First-principles data

1. trigonal CsCoIO₆ (P312, No. 149): r²SCAN volume of the unit cell (Z = 1) 148.0 Å³, volume per atom 16.44 Å³
2. tetragonal ZrZnGa₂ (P4/mmm, No. 123): MS2 volume of the unit cell (Z = 1) 65.05 Å³
3. ErPdSn2 (Cmcm): GGA-PBE volume of the unit cell 365.3 Å³, number of atoms in the cell 16
4. Na2LaSbTe4 (P2/m): GGA-PBEsol volume of the unit cell (8 atoms) 258.3 Å³
5. NaLiGe4O6 (P-3m1): GGA-PBE volume of the unit cell 160.6 Å³, number of formula units Z 1
6. monoclinic Y₃Sc₇Rh₄ (C2/m, No. 12): r²SCAN volume of the unit cell (28 atoms) 624.4 Å³
7. triclinic Cs₂Hg₃Pb₂S₈ (P1̄, No. 2): HSE volume of the unit cell 485.5 Å³, number of atoms in the cell 15
8. cubic VCrIrSi (F4̄3m, No. 216): PET-OMat-S (machine-learned potential) volume of the unit cell 203.4 Å³, number of formula units Z 4, volume per atom 12.71 Å³
9. tetragonal Rb₂ZnHfO₄ (I4̄, No. 82): r²SCAN volume of the unit cell (Z = 2) 293.4 Å³
10. orthorhombic Zr₂Co₂Au (Immm, No. 71): HSE (remark: doubtful: it relaxed to a cell whose proportions differ from the given one's by over 8%) volume of the unit cell 172.4 Å³, number of formula units Z 2
11. monoclinic BiAs₃O₉ (Cc, No. 9): r²SCAN volume of the unit cell 853.3 Å³, number of atoms in the cell 52, volume per atom 16.41 Å³
12. rhombohedral AuSnAs (R3m, No. 160): r²SCAN volume of the unit cell (hexagonal axes) 264.6 Å³, number of atoms in the cell 9, volume per atom 29.40 Å³
13. cubic Ba₃ScO (Pm3̄m, No. 221): LAK volume of the unit cell (Z = 1) 185.4 Å³
14. Al3BN2P2 (Pm): GGA-PBEsol volume of the unit cell 104.7 Å³, number of atoms in the cell 8
15. tetragonal ScZr₄TiPb₄ (P4/m, No. 83): PET-OMat-S (machine-learned potential) volume of the unit cell 237.7 Å³, number of atoms in the cell 10, volume per atom 23.77 Å³
16. triclinic copper metavanadate (CuV₂O₆) (P1̄, No. 2): r²SCAN+U volume of the unit cell 418.0 Å³, number of atoms in the cell 36, volume per atom 11.61 Å³
17. AuIn (P4/mmm): PET-OMat-S (machine-learned potential) volume of the unit cell (2 atoms) 42.87 Å³
18. hexagonal ZrTiN₂ (P6̄m2, No. 187): GGA-PBEsol volume of the unit cell 42.20 Å³, number of formula units Z 1, volume per atom 10.55 Å³
19. orthorhombic Ge₃TiO₈ (Cmmm, No. 65): RPBE volume of the unit cell 264.6 Å³, number of atoms in the cell 24
20. HfTi3Pd12 (P4/mmm): r²SCAN volume of the unit cell 240.2 Å³, number of formula units Z 1, volume per atom 15.01 Å³
21. Sc2GaN3 (I4/mmm): PET-OMAD-S (machine-learned potential) volume of the unit cell (Z = 2) 127.9 Å³, volume per atom 10.66 Å³
22. monoclinic RbMnO(TeO₃) (C2/m, No. 12): r²SCAN+U volume of the unit cell 480.2 Å³, number of atoms in the cell 28
23. KLi2AsBr6 (R-3): r²SCAN+SOC volume of the unit cell (hexagonal axes) 929.5 Å³, number of atoms in the cell 30
24. trigonal GaScBN₃ (P3m1, No. 156): PET-OMAD-S (machine-learned potential) volume of the unit cell (Z = 1) 62.54 Å³